{"formula": "trigonal Ba1 Ca2 Te3", "sg": "#164", "case": "valence-band holes", "xc": "r2SCAN+SOC", "thermopower S with 1e+18 carriers/cm³ at 600 K [μV/K]": 540, "thermopower S with 1e+19 carriers/cm³ at 600 K [μV/K]": 345, "thermopower S with 1e+20 carriers/cm³ at 600 K [μV/K]": 168}
{"formula": "rhombohedral Al1 Sb1 Te1 Zn1", "sg": "#160", "xc": "r2SCAN+rVV10", "elastic shear modulus [GPa]": 28, "elastic modulus [GPa]": 72}
{"formula": "Y2CoTiO6", "sg": "P21/c", "case": "at 300 K", "xc": "r2SCAN+U", "frequency ω at which the normalized cumulative κ_L reaches 50% [cm-1]": 63, "frequency ω at which the normalized cumulative κ_L reaches 90% [cm-1]": 204}
{"formula": "orthorhombic H4 Pu1 Rh1", "sg": "#63", "xc": "DFT-r2SCAN", "N(E_F) including spin-orbit coupling [per eV per atom]": 0.33}
{"formula": "K3Y3ThTe8", "sg": "R-3m", "xc": "r2SCAN+rVV10", "K-site V_zz [×10²¹ V/m²]": -0.80, "asymmetry parameter of the electric field gradient at K": 0.40, "size of the K NMR quadrupolar coupling C_Q [MHz]": 1.16, "highest-frequency K NQR line [MHz]": 0.595, "Y-site V_zz [×10²¹ V/m²]": -0.22, "asymmetry parameter of the electric field gradient at Y": 0.07}
{"formula": "monoclinic Al2 Be1 N4 Si1", "sg": "#7", "xc": "TASK", "calculated E_g^dir − E_g (TASK) [eV]": 0.13}
{"formula": "orthorhombic Ag1 Al1 P2 S6", "sg": "#43", "xc": "DFT-HSE06", "calculated E_gap [eV]": 3.16}
{"formula": "hexagonal Ta2AlC(0001) on a rhombohedral Ga2O3(01-12) substrate", "xc": "r2SCAN+rVV10 with HSE06 band edges", "remark": "this method failed a lab check: a barrier's change between two metals on one substrate", "electron injection barrier [eV]": 0.83, "hole injection barrier [eV]": 3.80}